DFT results

Compound  Space group  Functional  Log moment slope with log volume  Hydrostatic bulk modulus [GPa]
tetragonal yttrium tin nitride (Y4Sn2N)  No. 139  DFT-r2SCAN  0.14  78.2
tetragonal Cr3Pd12Cu intermetallic  No. 123  DFT-r2SCAN  0.58  170
L12 NiPt3  -  DFT-r2SCAN  0.92  253
tetragonal cobalt chromium nitride (Co3CrN4)  No. 121  DFT-r2SCAN  2.84  167
hexagonal magnesium manganese iron phosphide (MgMn3Fe3P4)  No. 187  DFT-r2SCAN  0.39  171
BaRu2O8  C2/m  DFT-r2SCAN  0.02  28.8
orthorhombic CoPt2 intermetallic  No. 63  DFT-r2SCAN  0.23  230
tetragonal barium cobalt germanide (BaCoGe)  No. 129  r2SCAN+rVV10  0.49  23.4